1. rutile SnO2: r2SCAN meta-GGA avg. screening shift (O 1s) 1.66 eV